First-principles data

| compound | space group | functional | √⟨u²⟩ per Cartesian component for Ag at 298 K [Å] | √⟨u²⟩ per Cartesian component for Mn at 298 K [Å] | √⟨u²⟩ per Cartesian component for Ge at 298 K [Å] | √⟨u²⟩ per Cartesian component for S at 298 K [Å] |
|---|---|---|---|---|---|---|
| Ag2Mn2GeS6 | C2/m | r²SCAN | 0.198 | 0.106 | 0.099 | 0.099 |